Crystal	Symmetry	Method	B_0 [GPa]	lab value
La₂Cu₄AlGe₃	No. 115	r2SCAN meta-GGA	100	-
Pd4Ag2MgZn	P4/mmm	HSE06 hybrid DFT	119	-
ZrInSn	No. 63	r2SCAN meta-GGA	90	-
BaNiGa₂	No. 63	r2SCAN meta-GGA	59	-
La₃Pt₄In₂Ge₂	No. 164	r2SCAN meta-GGA	94	-
Ba₄AlNbO₈	No. 65	r2SCAN meta-GGA	110	-
Mn₄Fe₃Ni	No. 115	MEAM (force field)	152	-
Ta₅W₃	No. 123	r2SCAN meta-GGA	239	-
RbNa₂Au₃As₂	No. 166	r2SCAN+rVV10	36	-
galenobismutite (PbBi₂S₄)	-	OFR2, Reuss's bound, as under hydrostatic pressure	42	bulk modulus 51 GPa (galenobismutite, single crystal, third-order Birch-Murnaghan fit to 20.9 GPa, X-ray diffraction under pressure)
PbGe₃Se₄	No. 6	r2SCAN+rVV10	31	-
MgSc2SiO6	R-3	DFT (PBEsol)	151	-